DFT results

KSnAs (space group P63mc, hexagonal); r2SCAN; cell volume V 189.8 Å³; number of atoms in the cell 6
stannite-type copper zinc tin sulphide; vdW-DF-cx; cell volume V 318.8 Å³; number of formula units Z 2
La2VTe4 (space group Pbam); PBE; cell volume V 453.6 Å³; number of atoms in the cell 14
La6As2SbBi2P (space group C2/m); MACE-MPA-0 (machine-learned potential); cell volume V (24 atoms) 781.3 Å³
KGaSbH (space group P3m1, trigonal); HSE06; cell volume V (4 atoms) 100.0 Å³
Ge7C (space group P-43m); PBEsol; cell volume V 160.0 Å³; number of atoms in the cell 8
BaCu6As2 (space group P4/mmm, tetragonal); optB86b-vdW; cell volume V 151.4 Å³; number of formula units Z 1
InGaAlSb3 (space group I4mm, tetragonal); r2SCAN-L; cell volume V (12 atoms) 327.3 Å³
ZrTaN2 (space group P4/mmm, tetragonal); AM05; cell volume V (4 atoms) 44.15 Å³
CaAl2Te4 (space group P4/nbm, tetragonal); GAM; cell volume V 478.5 Å³; number of formula units Z 2
Sr4Ta2O9 (space group P63/m, hexagonal); r2SCAN; cell volume V 470.7 Å³; number of formula units Z 2; volume per atom 15.69 Å³
Sc3BC3 (space group P4/mmm, tetragonal); WC; cell volume V (7 atoms) 83.96 Å³
SrZn5 (space group P6/mmm, hexagonal); PET-MAD-S 1.6 (machine-learned potential); cell volume V 109.4 Å³; number of formula units Z 1
ε-elemental iron; PW91 (remark: doubtful); cell volume V 20.61 Å³; number of atoms in the cell 2
Ag5Sn3 (space group C2/m, monoclinic); PBEsol; cell volume V (16 atoms) 317.1 Å³
PtAu2Cu4 (space group I4/mmm, tetragonal); MACE-MPA-0 (machine-learned potential); cell volume V 221.4 Å³; number of formula units Z 2
SrHgPI (space group Pmm2); PBE; cell volume V 142.5 Å³; number of formula units Z 1
CoCu2Al (space group C2/m, monoclinic); PBEsol; cell volume V (Z = 2) 92.53 Å³
Cu2NiSn (space group Pmn21, orthorhombic); HSE06; cell volume V (Z = 2) 109.0 Å³; volume per atom 13.63 Å³
NaAuS (space group Cmcm, orthorhombic); PET-OMat-S (machine-learned potential); cell volume V 292.0 Å³; number of atoms in the cell 12
Ta5CuAl4 (space group P4/mmm); r2SCAN; cell volume V 162.2 Å³; number of formula units Z 1; volume per atom 16.22 Å³
wurtzite GaP (space group P63mc); r2SCAN+D3(BJ); cell volume V 81.20 Å³; number of atoms in the cell 4
Sc5SiS4 (space group I4/m); HSE06; cell volume V (20 atoms) 362.0 Å³; volume per atom 18.10 Å³
Ba6S5Te (space group C2/m, monoclinic); PET-MAD-S 1.6 (machine-learned potential); cell volume V 831.9 Å³; number of formula units Z 2